According to DFT-r2SCAN, MgGaCrS4 (magnesium gallium chromium sulfide) (Imma, #74) has a pressure derivative of the highest mode frequency of 6.1 cm-1/GPa, a Grüneisen parameter γi of the highest-wavenumber mode of 1.32, a smallest Gruneisen parameter of phonon modes at 50 cm-1 and above of -0.5 and a B0 of 85 GPa.